{"formula": "ZrPtSi2", "sg": "R-3m", "xc": "DFT (PBEsol)", "bulk modulus K [GPa]": 162}